compound  space group  functional  result
Y2AgZnAs2O2  P-4m2  DFT (r2SCAN)  d_NN(Y–O) 2.24 Å; d_NN(Ag–As) 2.62 Å; d_NN(Zn–As) 2.62 Å
RbTl2MnI6  P1, triclinic  r2SCAN+U+rVV10  d_NN(Mn–I) 2.79 Å; d_NN(Tl–I) 3.12 Å; d_NN(Rb–I) 3.61 Å
Y4SnAsSe2  P2/m, monoclinic  r2SCAN+rVV10  d_NN(Y–As) 2.90 Å; d_NN(Y–Se) 2.93 Å; d_NN(Y–Sn) 2.95 Å
C4H4N6O2  P2_1/c, monoclinic  r2SCAN+rVV10  d_NN(H–N) 1.02 Å; d_NN(C–O) 1.24 Å; d_NN(N–N) 1.31 Å; d_NN(C–N) 1.32 Å
YBiO4  P2/c, monoclinic  DFT (r2SCAN)  d_NN(Bi–O) 2.03 Å; d_NN(Y–O) 2.30 Å
Tb4Co3Ga16  P4/mmm, tetragonal  DFT (r2SCAN)  d_NN(Co–Ga) 2.37 Å; d_NN(Ga–Ga) 2.52 Å; d_NN(Tb–Ga) 2.97 Å
Rb5AuP2  P6_3/mmc, hexagonal  r2SCAN+rVV10  d_NN(Au–P) 2.39 Å; d_NN(Rb–P) 3.33 Å; d_NN(Rb–Au) 3.38 Å
Cu5MgO8  F-43m, cubic  DFT (r2SCAN)  d_NN(Cu–O) 1.93 Å; d_NN(Mg–O) 1.95 Å
MnPF  P-1, triclinic  DFT (r2SCAN)  d_NN(Mn–F) 2.12 Å; d_NN(P–P) 2.18 Å
CsInNpBr6  P312  r2SCAN+U  d_NN(Np–Br) 2.78 Å; d_NN(In–Br) 3.25 Å; d_NN(Cs–Br) 3.65 Å
Na6Be2O5  P4_2/mnm, tetragonal  DFT (r2SCAN)  d_NN(Be–O) 1.54 Å; d_NN(Na–O) 2.25 Å
Ca2Rh3IrSb4  P-4m2  DFT (r2SCAN)  d_NN(Rh–Sb) 2.57 Å; d_NN(Ir–Sb) 2.64 Å; d_NN(Ca–Sb) 3.36 Å
Sr3CaNi2  C2/m, monoclinic  r2SCAN+rVV10  d_NN(Ni–Ni) 2.28 Å; d_NN(Ca–Ni) 2.87 Å; d_NN(Sr–Ni) 2.97 Å
Y2MnPt4Ga3  P-4m2, tetragonal  DFT (r2SCAN)  d_NN(Pt–Ga) 2.45 Å; d_NN(Mn–Pt) 2.59 Å; d_NN(Y–Pt) 3.11 Å
CsCeSnSe3  P2_1/m, monoclinic  r2SCAN+rVV10  d_NN(Sn–Se) 2.63 Å; d_NN(Ce–Se) 2.93 Å; d_NN(Cs–Se) 3.60 Å
BaLaAg10  Pmmm  DFT (r2SCAN)  d_NN(Ag–Ag) 2.80 Å; d_NN(La–Ag) 3.24 Å; d_NN(Ba–Ag) 3.35 Å
BaMg5  P6/mmm, hexagonal  DFT (r2SCAN)  d_NN(Mg–Mg) 3.12 Å; d_NN(Ba–Mg) 3.65 Å
Nb4SiSb2  I4/mcm, tetragonal  DFT (r2SCAN)  d_NN(Si–Si) 2.46 Å; d_NN(Nb–Si) 2.62 Å; d_NN(Nb–Sb) 2.85 Å
PbMgNiF6  P-31c  r2SCAN+U  d_NN(Mg–F) 1.99 Å; d_NN(Ni–F) 2.01 Å; d_NN(Pb–F) 2.47 Å
Dy2O3  R-3c, rhombohedral  DFT (r2SCAN)  d_NN(Dy–O) 2.23 Å
C14 Laves phase DyMg2  -  DFT (r2SCAN)  d_NN(Mg–Mg) 2.94 Å; d_NN(Dy–Mg) 3.52 Å
TlTiSbO4  P21/m  r2SCAN+rVV10  d_NN(Ti–O) 1.79 Å; d_NN(Sb–O) 1.96 Å; d_NN(Tl–O) 2.70 Å
K2BaAm2O7  I4/mmm, tetragonal  DFT (r2SCAN)  d_NN(Am–O) 1.96 Å; d_NN(K–O) 2.64 Å; d_NN(Ba–O) 2.94 Å
Ca2TiNi3As4  P-4m2, tetragonal  DFT (r2SCAN)  d_NN(Ni–As) 2.37 Å; d_NN(Ti–As) 2.52 Å; d_NN(Ca–As) 3.10 Å
La3Cr2AmV2O12  P2, monoclinic  r2SCAN+U  d_NN(V–O) 1.95 Å; d_NN(Cr–O) 1.96 Å; d_NN(Am–O) 2.44 Å; d_NN(La–O) 2.49 Å
RbBa2P5O15  Pc, monoclinic  DFT (r2SCAN)  d_NN(P–O) 1.48 Å; d_NN(Ba–O) 2.64 Å; d_NN(Rb–O) 2.82 Å
Sc3Ni2Ge4  C2/m  DFT (r2SCAN)  d_NN(Ni–Ge) 2.33 Å; d_NN(Sc–Ni) 2.72 Å; d_NN(Sc–Ge) 2.80 Å
CaNiP4O12  C2/c, monoclinic  r2SCAN+U  d_NN(P–O) 1.47 Å; d_NN(Ni–O) 2.04 Å; d_NN(Ca–O) 2.24 Å
Co2NiSi  I-4m2  DFT (r2SCAN)  d_NN(Co–Co) 2.43 Å; d_NN(Co–Ni) 2.43 Å; d_NN(Co–Si) 2.43 Å
Y4CoGa12  Im-3m, cubic  DFT (r2SCAN)  d_NN(Co–Ga) 2.42 Å; d_NN(Ga–Ga) 2.81 Å; d_NN(Y–Ga) 3.01 Å
Sc6MnIr5  Cmmm, orthorhombic  DFT (r2SCAN)  d_NN(Sc–Ir) 2.75 Å; d_NN(Sc–Mn) 2.83 Å
Pd3PtAu6  P2_1/m, monoclinic  DFT (r2SCAN)  d_NN(Pt–Pt) 2.80 Å; d_NN(Pt–Au) 2.82 Å; d_NN(Pd–Au) 2.83 Å